Simulation summary

RbCrP2Se2S5 (C2) / r2SCAN+rVV10 / band centre from the valence band top (filled shells, Se 4p) -2.19 eV / electrons per atom (filled shells, S 3p) 4.6 / band centre from the valence band top (filled shells, S 3p) -2.76 eV
TlNpSn2Cl8 (P-1) / r2SCAN+rVV10 / energy above hull 85 meV/atom / cohesive energy 3.64 eV/atom / density 4.35 g/cm³ / formation energy with spin-orbit coupling -1.545 eV/atom
Zn2Sn2Sb3P (C2), at 300 K / r2SCAN+rVV10 / lattice thermal conductivity (a) 10 W/(m K) / lattice thermal conductivity (b) 11 W/(m K) / lattice thermal conductivity (c) 10 W/(m K)
monolayer Mg(OH)2 stacked on monolayer BiClTe / r2SCAN+rVV10 with HSE06 band edges / electron barrier from the lower sheet into the upper 3.44 eV
NbNO (C2/m) / r²SCAN / density 5.030 g/cm³ / mean distance to the nearest neighbour 1.925 Å / lattice constant a 13.06 Å / lattice constant b 3.851 Å / lattice constant c 6.778 Å / β of the conventional cell 107.8 °
AgAlGeTe4 (I-4), temperature: 300 / Boltzmann equation in r2SCAN+rVV10 / mean lattice thermal conductivity at 300 K by the Boltzmann equation in r2SCAN 2.51 W/(m K) / lattice thermal conductivity in its worst direction at 300 K by the Boltzmann equation in r2SCAN 2.48 W/(m K) / ratio of the best direction's lattice thermal conductivity to the worst's at 300 K by the Boltzmann equation in r2SCAN 1.03 / mean width of the phonons, as a share of their frequency, at 300 K by the Boltzmann equation in r2SCAN 1.46 % / share of the lattice thermal conductivity that is tunnelling between modes at 300 K by the Boltzmann equation in r2SCAN 1.89 %
CrIr3 (Pm-3m) / PBEsol+DMFT / largest lasting moment of a d shell in the paramagnet 1.088 μB / largest instantaneous moment of a d shell 2.308 μB / mass enhancement of the quasiparticles 1.784
Sr3Fe2Ge3O12 (Ia-3d) / r2SCAN+U / bulk modulus 136 GPa